First-principles data

We ran PBE+D3(BJ) on NiIn2Bi2 (I4mm) and found that its unit cell volume is 240.8 Å³, its number of atoms in the cell is 10 and its volume per atom is 24.08 Å³.